Calculated properties

formula; space group; case; method; result
tetragonal Nb2Pd; P4/nmm; -; HSE12s; density of electronic states g(E) within roughly 0.4 eV on either side of the Fermi level 0.675 states/eV per atom
monoclinic Cl3InMn; C2/m; -; r2SCAN+U+rVV10; heat of formation -1.3 eV per atom
In3SbTe2; I4/mmm; -; r2SCAN+rVV10; "principal component of the electric field gradient at the antimony site 6.33 ×10²¹ V/m²; quadrupole asymmetry parameter for antimony 0.00; size of the Sb NMR quadrupolar coupling C_Q 83.1 MHz; max. NQR freq. (Sb) 24.9 MHz; principal component of the electric field gradient at the tellurium site -3.39 ×10²¹ V/m²; quadrupole asymmetry parameter for tellurium 0.00"
monoclinic Ac2HgO8Os; C2/m; -; r2SCAN with spin–orbit coupling; "spin splitting ΔE_VB 0.00 meV; k-linear spin-splitting coefficient of the valence band 0.00 eV Å; conduction band spin-splitting energy 0.00 meV; spin-splitting coefficient α for conduction electrons 0.00 eV Å"
Ta2NbCo9; R-3m; -; r2SCAN with spin–orbit coupling; total spin magnetisation (μ₀M_spin) 0.46 T
hexagonal DyInNi; P-62m; -; r2SCAN; "principal component of the electric field gradient at the indium site -3.85 ×10²¹ V/m²; quadrupole asymmetry parameter for indium 0.40; size of the In NMR quadrupolar coupling C_Q 71.8 MHz; max. NQR freq. (In) 11.8 MHz"
monoclinic Se2Te2Ti3; C2/m; -; r2SCAN; "magnetic Curie temperature 277 K; T_MF 376 K; Weiss constant θ -190 K; energy width of the spin-wave spectrum 338 meV"
monoclinic Bi14Mo5O36; C2; -; r2SCAN; "average net Bader charge per Bi atom 2.00 e; average net Bader charge per Mo atom 2.73 e; average net Bader charge per O atom -1.16 e"
monoclinic Ag2AlGa8; C2/m; -; r2SCAN; "CIELAB lightness L* 88; a* value 0.00; CIE b* -2; C* (CIELAB color) 2"
beta-Si3N4; P63/m; Al on Si's site next to C on Si's site; HSE06; "binding energy (> 0 is attractive) for Al_Si⁰ + C_Si⁰ ⇌ (Al_Si-C_Si)⁰ 0.93 eV; binding energy (> 0 is attractive) for Al_Si⁻ + C_Si⁰ ⇌ (Al_Si-C_Si)⁻ 0.17 eV; binding energy (> 0 is attractive) for Al_Si⁻ + C_Si⁻ ⇌ (Al_Si-C_Si)²⁻ -0.12 eV; binding energy (> 0 is attractive) for Al_Si⁻ + C_Si²⁻ ⇌ (Al_Si-C_Si)³⁻ -0.60 eV"
monoclinic Ba2In3Mg9; C2/c; -; r2SCAN; "principal component of the electric field gradient at the barium site 2.07 ×10²¹ V/m²; quadrupole asymmetry parameter for barium 0.29; size of the Ba NMR quadrupolar coupling C_Q 11.8 MHz; max. NQR freq. (Ba) 6.00 MHz"
monoclinic HfPt4Te10; C2/m; pressure: 3 GPa; r2SCAN+D3(BJ); density of electronic states g(E) within roughly 0.4 eV on either side of the Fermi level 0.338 states/eV per atom